Computed values

Formula, Symmetry, Case, experiment, Theory, Remark, Result
Ti3NbMo, #12, -, -, DFT (r2SCAN), -, orbital-resolved DOS at E_F for Ti 3d (eV⁻¹ per Ti atom) 1.13; orbital-resolved DOS at E_F for Nb 4d (eV⁻¹ per Nb atom) 0.83; orbital-resolved DOS at E_F for Mo 4d (eV⁻¹ per Mo atom) 0.61
MnAl2SeS3, #1, -, -, r²SCAN and HSE06, -, position of the strongest infrared absorption band 431 cm⁻¹; IR intensity of the most intense mode 654 km/mol; infrared intensity sum 2783 km/mol; highest polar LO phonon frequency 493 cm⁻¹
Li6USe6, #166, -, -, r²SCAN+rVV10, -, m_h (∥ ab) 0.65 mₑ; hole mass parallel to the c-axis 1.1 mₑ
CsRb4I2Cl3, #71, -, -, HSE12s, -, Hill-averaged shear modulus G_H 5.85 GPa; E_VRH 15.03 GPa; highest zone-center phonon frequency of the computed cell 132.5 cm⁻¹; mixing enthalpy with respect to Immm CsRb4I5 and Immm CsRb4Cl5 30.30 meV/atom; Hill-averaged Poisson ratio 0.285; polycrystalline longitudinal elastic wave velocity v_l 2.480 km/s
W4Si3, #140, -, -, DFT (r2SCAN), -, cell volume per atom 14.1 Å³ per atom
K4MgBr6, R-3c, (01-11) surface, -, r²SCAN+rVV10, perhaps lowered by a distortion, surface energy per unit area 0.31 J/m^2
CsSbS6, #14, -, -, r²SCAN+rVV10, -, C44 10.3 GPa; C55 8.4 GPa; C66 6.1 GPa; C15 -2.7 GPa; C25 -1.9 GPa; C35 -1.9 GPa
TiTa2B6, P6/mmm, -, -, DFT (r2SCAN), -, calculated VBM–CBM gap 0.00 eV
4H-SiC, -, Sc(Si)-As(Si) complex, -, hybrid DFT (HSE06), -, charge-state transition level (0/+) referenced to the VBM 0.20 eV; charge-state transition level (0/+) under the CBM 2.94 eV
ReO3-type ScF3, -, "ε_[110] = -3%, uniaxial", -, DFT (PBEsol), -, static dielectric constant 8.1
Cu2Te, Cmcm, -2% biaxial strain in the (010) plane, -, r²SCAN+D4+SOC, -, electronic DOS in a window of about ±0.2 eV centered on the Fermi energy 0.436 states/eV per atom; elastic strain energy 1.659 meV/atom; mean in-plane stress (negative in compression) -0.586 GPa
Mg2PdGa3(31-2), #8, -, -, DFT (r2SCAN), -, surface energy per unit area 0.84 J/m^2
bixbyite Lu2O3, -, -, band gap 5.5 eV, revPBE, -, calculated VBM–CBM gap 3.64 eV
LaTa3O9, #12, Mg(La) defect, -, DD-RSH-CAM, -, charge-state transition level (0/+) referenced to the VBM 1.44 eV; charge-state transition level (0/+) under the CBM 3.49 eV; charge-state transition level (−/0) referenced to the VBM 1.85 eV; charge-state transition level (−/0) under the CBM 3.08 eV
olivine-type CaCoGeO4, -, -, -, r²SCAN+U, -, cell volume per atom 12.9 Å³ per atom
marcasite-type RuSb2, Pnnm, Ge on Sb's site, -, hybrid DFT (HSE06), further charges may be stable, charge-state transition level (−/+) referenced to the VBM 0.15 eV; charge-state transition level (−/+) under the CBM 0.34 eV
zinc-blende GaP, F-43m, on the r2SCAN structure, smallest direct gap 2.89 eV, G₀W₀@PBE, -, calculated minimum direct band gap 2.65 eV
elpasolite Cs2NaScF6, Fm-3m, Sc on Na's site, -, r²SCAN with HSE06 band edges, -, number of unpaired electrons per defect of charge +2 0.00; number of unpaired electrons per defect of charge +1 1; number of unpaired electrons per defect of charge 0 2; number of unpaired electrons per defect of charge -1 3
RbAuBr2Cl2, C2/c, -, -, r²SCAN+rVV10, -, Rb RMS displacement per axis at 298 K 0.189 Å; Au RMS displacement per axis at 298 K 0.147 Å; Br RMS displacement per axis at 298 K 0.179 Å; Cl RMS displacement per axis at 298 K 0.181 Å
NbCo4Al3, #139, -, -, r²SCAN+SOC, -, net magnetization 0.28 μ_B/atom
wurtz-stannite Li2CdSiS4, -, -, "density 2.88 g/cm³ (orthorhombic, X-ray density)", DFT (r2SCAN), -, G 18.9 GPa; Young's modulus of elasticity 49.6 GPa; ν 0.31; density ρ 2.84 g cm⁻³; K 43.7 GPa; universal anisotropy factor A_U 0.24
SiO2(010), #72, "outermost layer O, subsurface Si, from the bulk band edges", SiO2 (phase not stated): surface electron affinity 0.9 eV, DFT (r2SCAN), -, surface electron affinity χ 3.02 eV
Ag2Zn8Ga, #12, -, -, DFT (r2SCAN), -, orbital-resolved DOS at E_F for Ag 4d (eV⁻¹ per Ag atom) 0.041; orbital-resolved DOS at E_F for Zn 3d (eV⁻¹ per Zn atom) 0.007; orbital-resolved DOS at E_F for Ga 4s (eV⁻¹ per Ga atom) 0.069; orbital-resolved DOS at E_F for Ga 4p (eV⁻¹ per Ga atom) 0.35
γ-GaSe, #160, "As(Se) defect, Wyckoff position 3a at (0, 0, 0.48), chemical potentials most favourable to the defect", -, r²SCAN+rVV10 with HSE06 band edges, -, defect formation enthalpy with the Fermi energy at midgap 0.44 eV